DFT results

SrCdZn2O4 (#121) | r2SCAN meta-GGA | unit-cell volume (Z = 2): 237.1 Å³ | volume per atom: 14.82 Å³
Zn7GeO8 (#8) | DFT-LDA | unit-cell volume (Z = 2): 327.0 Å³
TaNbCTe (#44) | DFT (PBE) | unit-cell volume: 132.7 Å³ | number of formula units Z: 2
NiRu3Co4 (#21) | r2SCAN meta-GGA | unit-cell volume: 192.5 Å³ | number of formula units Z: 2
RuPtAgAl (#216) | revPBE | unit-cell volume (16 atoms): 248.1 Å³ | volume per atom: 15.50 Å³
Ni2CuSn (#216) | DFT (PBEsol) | unit-cell volume (16 atoms): 206.2 Å³ | volume per atom: 12.89 Å³
GeSbTe3 (#12) | PET-OMat-S (machine-learned potential) | unit-cell volume: 621.8 Å³ | number of formula units Z: 4
TiTaRe (I4mm) | DFT (PBEsol) | unit-cell volume (Z = 2): 94.98 Å³ | volume per atom: 15.83 Å³